Q: What does HISS give for ilmenite-type NaMnCl3?
A: The unit cell volume (hexagonal axes) is 707.4 Å³ and the number of atoms in the cell is 30.

Q: What does PET-MAD-S 1.6 (machine-learned potential) give for L12 Pt3Ag?
A: The unit cell volume is 62.69 Å³ and the number of atoms in the cell is 4.

Task: estimate the SevenNet-l3i5 (machine-learned potential) result for Si2CGe (R3m) (remark: doubtful: it relaxed to a cell whose proportions differ from the given one's by over 8%).
Answer: unit cell volume (hexagonal axes) 181.7 Å³ and number of atoms in the cell 12

Task: estimate the r²SCAN result for tetragonal PdCuSn (I4mm, #107).
Answer: unit cell volume 96.42 Å³ and number of atoms in the cell 6

Q: What does HSE give for orthorhombic Pb4SSe2Te (Cmmm, #65)?
A: The unit cell volume (16 atoms) is 477.9 Å³ and the volume per atom is 29.87 Å³.

Q: What does GGA-PBEsol give for monoclinic VAu4 (C2/m, #12)?
A: The unit cell volume (Z = 2) is 163.7 Å³ and the volume per atom is 16.37 Å³.

Q: What does r²SCAN give for monoclinic Pd5Sb (C2/m, #12)?
A: The unit cell volume is 381.6 Å³ and the number of atoms in the cell is 24.

Task: estimate the r²SCAN result for tetragonal KAlSiO4 (I-4, #82).
Answer: unit cell volume (Z = 2) 214.9 Å³

Q: What does PET-OMAD-S (machine-learned potential) give for rhombohedral Zn2SSe (R3m, #160)?
A: The unit cell volume (hexagonal axes) is 249.0 Å³, the number of atoms in the cell is 12 and the volume per atom is 20.75 Å³.

Task: estimate the r²SCAN result for rhombohedral MgInAsSe (R3m, #160).
Answer: unit cell volume (hexagonal axes, 12 atoms) 331.8 Å³ and volume per atom 27.65 Å³

Q: What does HSE give for orthorhombic K2MgZnP2 (Pmmn, #59)?
A: The unit cell volume is 314.4 Å³ and the number of formula units Z is 2.

Q: What does r²SCAN give for hexagonal GdCo2Cu3 (P6/mmm, #191)?
A: The unit cell volume (Z = 1) is 85.32 Å³.

Q: What does GGA-PBEsol give for NbTaAl (Imma)?
A: The unit cell volume is 207.2 Å³, the number of atoms in the cell is 12 and the volume per atom is 17.27 Å³.

Q: What does rev-vdW-DF2 give for hexagonal VSSe (P63mc, #186) (remark: not the ground state; doubtful)?
A: The unit cell volume is 109.5 Å³ and the number of atoms in the cell is 6.

Q: What does PET-OMat-S (machine-learned potential) give for hexagonal LaInSi (P63/mmc, #194)?
A: The unit cell volume is 153.1 Å³ and the number of formula units Z is 2.

Task: estimate the MACE-MPA-0+D3(BJ) (machine-learned potential) result for rhombohedral Na5LiO6 (R32, #155).
Answer: unit cell volume (hexagonal axes) 454.9 Å³ and number of formula units Z 3

Task: estimate the GGA-PBE result for SrSnTi2Se6 (P4/mmm).
Answer: unit cell volume (Z = 1) 250.9 Å³

Task: estimate the SevenNet-0 (machine-learned potential) result for tetragonal Pd5Ni (P4/mmm, #123).
Answer: unit cell volume 88.48 Å³ and number of atoms in the cell 6

Q: What does HSEsol give for monoclinic Cs2MgBr4 (P21/m, #11)?
A: The unit cell volume (Z = 2) is 558.9 Å³ and the volume per atom is 39.92 Å³.

Q: What does EAM (force field) give for D0a Cu3Al (remark: doubtful: it relaxed to a cell whose proportions differ from the given one's by over 8%)?
A: The unit cell volume (8 atoms) is 105.6 Å³.

Q: What does r²SCAN give for cubic CsK7 (Fm-3m, #225)?
A: The unit cell volume is 2617 Å³, the number of atoms in the cell is 32 and the volume per atom is 81.79 Å³.

Task: estimate the HSE result for orthorhombic Hf5TiCuTe2 (Amm2, #38).
Answer: unit cell volume 365.2 Å³, number of atoms in the cell 18 and volume per atom 20.29 Å³

Task: estimate the r²SCAN result for tetragonal Ta4SiSb2 (I4/mcm, #140).
Answer: unit cell volume 529.2 Å³ and number of atoms in the cell 28

Task: estimate the r²SCAN result for orthorhombic Ca4PdAg3 (Pmm2, #25).
Answer: unit cell volume (8 atoms) 207.1 Å³ and volume per atom 25.89 Å³

Q: What does r2SCAN+rVV10 give for cubic CsNa2Sb (Fm-3m, #225)?
A: The unit cell volume is 512.5 Å³ and the number of atoms in the cell is 16.

Task: estimate the r²SCAN result for Ca2Pd17 (R-3m).
Answer: unit cell volume (hexagonal axes, Z = 3) 958.7 Å³

Q: What does DFT-LDA give for monoclinic PtNiS4 (C2/m, #12)?
A: The unit cell volume is 185.3 Å³ and the number of formula units Z is 2.

Task: estimate the GGA-PBE result for Ba3Dy2P4S16 (Pbcn).
Answer: unit cell volume (100 atoms) 2588 Å³

Task: estimate the SevenNet-l3i5 (machine-learned potential) result for tetragonal Ca6SiGeO2 (P4/mmm, #123).
Answer: unit cell volume 211.7 Å³ and number of atoms in the cell 10

Task: estimate the r²SCAN result for orthorhombic AgScSe2 (P212121, #19).
Answer: unit cell volume (16 atoms) 357.3 Å³

Q: What does r²SCAN give for monoclinic PbSiS2Se2 (C2, #5)?
A: The unit cell volume (Z = 2) is 343.7 Å³.

Q: What does r²SCAN give for monoclinic TaNb2Mo8 (C2/m, #12)?
A: The unit cell volume (Z = 2) is 356.5 Å³.